{"formula": "BeSnAsP", "sg": "Cc", "xc": "r²SCAN", "remark": "without LO-TO splitting", "highest-frequency Γ mode without LO–TO splitting [cm⁻¹]": 559}
{"formula": "CaZnW2O8", "sg": "I-4", "xc": "vdW-DF-cx", "electron band mass [m0]": 1.00}
{"formula": "rubidium tetrafluoromanganate(II) (Rb₂MnF₄)", "sg": "I4/mmm", "xc": "r²SCAN+U", "298 K rms displacement ⟨u_c²⟩^(1/2) of rubidium atoms [Å]": 0.115, "rms displacement of Rb perpendicular to c at 298 K [Å]": 0.133, "298 K rms displacement ⟨u_c²⟩^(1/2) of manganese atoms [Å]": 0.102, "rms displacement of Mn perpendicular to c at 298 K [Å]": 0.088, "298 K rms displacement ⟨u_c²⟩^(1/2) of fluorine atoms [Å]": 0.131, "rms displacement of F perpendicular to c at 298 K [Å]": 0.140}
{"formula": "Sr3TcN3", "sg": "R-3", "xc": "r²SCAN", "ε2 at 0.5 eV excluding the intraband (Drude) term": 26, "ε2 at 0.75 eV excluding the intraband (Drude) term": 8.6, "ε2 at 1 eV excluding the intraband (Drude) term": 5.5, "ε2 at 1.25 eV excluding the intraband (Drude) term": 14, "ε2 at 1.5 eV excluding the intraband (Drude) term": 5.6, "ε2 at 2 eV excluding the intraband (Drude) term": 4.6}
{"formula": "Ca₆Rh₂Sn", "sg": "Immm", "xc": "r²SCAN", "average Bader volume of Ca [Å3]": 17.5, "average Bader volume of Rh [Å3]": 39.7, "average Bader volume of Sn [Å3]": 58.3}
{"formula": "Hf₄C₃N", "sg": "R3̄m", "xc": "r²SCAN", "ρ(300 K) [micro-ohm cm]": 13.4}
{"formula": "scheelite-type silver metaperiodate", "case": "p-type transport", "xc": "r²SCAN + SOC", "remark": "The undoped crystal's own electrons and holes change the coefficient by 10 μV/K or more up to 10¹⁸ per cm³ at 300 K, up to 10²⁰ at 600 K and up to 10²¹ at 900 K, and the second set's often at heavier doping and lower temperature too. Those values, of which some even have their sign reversed, hang on the gap, and on giving electrons and holes the same relaxation time. r2SCAN usually makes a gap too narrow. HSE06 gives these bands a gap of 1.62 eV; The holes are so heavy that they may hop rather than move in bands, which the calculation assumes", "S (300 K, doping 1e+18 cm⁻³) [uV/K]": 729, "S (300 K, doping 1e+19 cm⁻³) [uV/K]": 551, "S (300 K, doping 1e+20 cm⁻³) [uV/K]": 353, "S (300 K, doping 1e+21 cm⁻³) [uV/K]": 157}
{"formula": "BaAu₂AlSn", "sg": "P4/nmm", "case": "under 1.5 GPa pressure", "xc": "r²SCAN", "density of states within about 0.2 eV of the Fermi energy [states/eV per atom]": 0.508}
{"formula": "CaAsO₃", "sg": "P1̄", "case": "(001) surface, outermost layer AsO₂, subsurface As", "xc": "r²SCAN", "surface energy γ [J m⁻²]": 0.60}
{"formula": "ordered Cd₀.₅Zn₀.₅S₀.₂₅Te₀.₅Se₀.₂₅", "sg": "Pm", "xc": "r²SCAN", "electron band mass [m0]": 0.12}
{"formula": "IrCuAl₂", "sg": "Cmme", "case": "uniaxial strain ε = -2.4% along [010]", "xc": "r²SCAN+D3(BJ)", "theoretical E_gap [eV]": 0.00}
{"formula": "HfIrZnAl", "sg": "F4̄3m", "case": "193Ir Mössbauer effect", "xc": "r²SCAN", "isomeric shift of iridium referred to Ir metal [mm/s]": 1.12, "Ir quadrupole splitting [mm/s]": 0.00}